Computed values

With DFT-PBE, we obtain for the lithium iron phosphide Li<sub>3</sub>FeP<sub>2</sub> in Pn-3m a total spin moment of 0.00 μB/formula unit.
With r2SCAN+rVV10, we obtain for the cesium rubidium platinum germanide CsRbPtGe in P3m1 a magnetic moment per formula unit of 0.00 μB.
With rev-vdW-DF2, we obtain for CuMnSeTe in Fmm2 (remark: not the ground state) a magnetic moment of 0.05 μB/formula unit.
Calculations on HfZn2Sn in P4/mmm with DFT-r2SCAN yield a total spin moment of 0.00 μB per formula unit.
Calculations on Zr<sub>2</sub>TiGe<sub>2</sub>C<sub>2</sub> in P-3m1 with DFT-PBEsol yield a net moment of 0.00 μB/formula unit.
Calculations on Ca2SiO4 in C2/c with DFT-r2SCAN yield a total magnetic moment of 0.00 μB per formula unit.
Calculations on SiO2 in Pbca with DFT-r2SCAN yield a magnetic moment of 0.00 μB per formula unit.
With DFT (LDA), we obtain for Co2PtNi in Cmmm (remark: another spin order may be lower) a magnetic moment of 4.43 μB/formula unit.